Calculated properties

NbFeAl2 [P4/mmm] by DFT-r2SCAN → N(EF) 0.48 per eV per atom
MgRuGe2 [Cmcm] by DFT-r2SCAN → N(EF) 0.24 per eV per atom
monoclinic Ga5 Pd1 [P21/m] by DFT-r2SCAN → N(EF) 0.21 per eV per atom
cubic Ga1 Si1 V6 [Pm-3] by DFT-r2SCAN → N(EF) 1.01 per eV per atom
tetragonal Ca4 La1 Se5 [I4/mmm] by r²SCAN+rVV10 → N(EF) 0.17 per eV per atom
hexagonal Cu1 La1 Mg1 [P-62m] by DFT-r2SCAN → N(EF) 0.90 per eV per atom
monoclinic Ge1 La2 Pd6 [C2/m] by DFT-r2SCAN → N(EF) 0.55 per eV per atom
trigonal Ag4 In3 Sc2 [P-3m1] by DFT-r2SCAN → N(EF) 0.40 per eV per atom
tetragonal Fe1 O6 Ru1 Sn1 [P42nm] by r²SCAN+U → N(EF) 0.026 per eV per atom
hexagonal Nb1 S1 Se1 [P-6m2] by r²SCAN+rVV10 → N(EF) 0.46 per eV per atom
BaSr8In2 [C2/m] by DFT-r2SCAN → N(EF) 0.71 per eV per atom
triclinic Cu1 Ga2 S3 Se1 [P1] by DFT-r2SCAN → N(EF) 0.49 per eV per atom